Simulation summary

Task: estimate the r2SCAN+rVV10 result for MnCl3 [P3212, trigonal] (remark: not the ground state).
Answer: conventional cell volume 552.1 Å³, number of formula units Z 6 and volume per atom 23.00 Å³

Task: estimate the PET-OMat-S (machine-learned potential) result for In4GaP2As3 [R3m, rhombohedral].
Answer: volume of the conventional unit cell (hexagonal axes) 815.6 Å³ and number of formula units Z 3

Task: estimate the r²SCAN result for AgMnAs [P4/nmm, tetragonal].
Answer: unit-cell volume 107.5 Å³, number of formula units Z 2 and volume per atom 17.91 Å³

Q: What does OFR2 give for AgPt4Sr2Sb3 [P-4m2, tetragonal]?
A: The unit cell volume is 223.7 Å³ and the number of atoms in the cell is 10.

Task: estimate the DFT-LDA result for cubic LiI.
Answer: unit cell volume 195.5 Å³, number of formula units Z 4 and volume per atom 24.44 Å³

Task: estimate the r²SCAN result for Zn2MgCa3N2Sb2 [Pm, monoclinic].
Answer: unit cell volume (Z = 1) 207.7 Å³ and volume per atom 20.77 Å³

Task: estimate the vdW-DF-cx result for Rb3RhClF5 [Cm].
Answer: cell volume (20 atoms) 449.8 Å³ and volume per atom 22.49 Å³

Q: What does GAM give for NaGeCl3 [R3c, rhombohedral]?
A: The volume of the conventional unit cell (hexagonal axes, 30 atoms) is 910.8 Å³ and the volume per atom is 30.36 Å³.